Computed values

Crystal	Symmetry	Functional	Result
GaHf3N5	#6	r2SCAN	volume of the unit cell 229.9 Å³; number of formula units Z 2
In2GaAsSb2	#156	r2SCAN	volume of the unit cell (6 atoms) 185.4 Å³
AgAu5In2	#139	SOGGA	volume of the unit cell (16 atoms) 282.0 Å³
NbSeS	#187	PBE+D3(BJ)	volume of the unit cell 239.7 Å³; number of formula units Z 4
Ta3B2	P4/mbm	r2SCAN	volume of the unit cell (Z = 2) 126.1 Å³
TiTaNi4	#123	r2SCAN	volume of the unit cell 75.42 Å³; number of atoms in the cell 6
MgMn2TiO6	R3	r2SCAN+U	volume of the unit cell (hexagonal axes) 309.0 Å³; number of atoms in the cell 30; volume per atom 10.30 Å³
1T-titanium diselenide	-	vdW-DF3-opt2	volume of the unit cell (Z = 1) 63.69 Å³; volume per atom 21.23 Å³
InSnSb	#156	LDA	volume of the unit cell 83.53 Å³; number of formula units Z 1; volume per atom 27.84 Å³
MoPt3Ni3	#176	PBEsol	volume of the unit cell 183.6 Å³; number of atoms in the cell 14; volume per atom 13.11 Å³
TiAgAl2	#123	r2SCAN	volume of the unit cell 63.77 Å³; number of formula units Z 1
B1 indium(III) nitride	-	LAK	volume of the unit cell 104.2 Å³; number of atoms in the cell 8
YHfB3Sb	#187	r2SCAN	volume of the unit cell 182.2 Å³; number of atoms in the cell 12
BaMgGe	#62	r2SCAN	volume of the unit cell (Z = 4) 343.1 Å³
InAl3P2As2	#8	PET-OMAD-S (machine-learned potential)	volume of the unit cell 364.8 Å³; number of formula units Z 2
SiC	I212121	vdW-DF3-opt2	volume of the unit cell (Z = 8) 176.9 Å³